DFT results

Boltzmann equation in r2SCAN+rVV10, with V's mass set to 24.3 predicts that MgS2V (R-3m, rhombohedral) (temperature: 300, grain: 20, mass of: V, mass: 24.3) (remark: without scattering by spins) has a b-axis lattice thermal conductivity at 300 K (BTE, r2SCAN) with the atomic mass of one element changed of 19.61 W/(m·K), a phonon thermal conductivity in the c direction at 300 K from the BTE with r2SCAN force constants and one element assigned a different mass of 18.19 W/(m·K) and a κl,avg (T = 300 K, grain size 20 nm, BTE/r2SCAN, mass of one species altered) of 9.65 W/(m·K).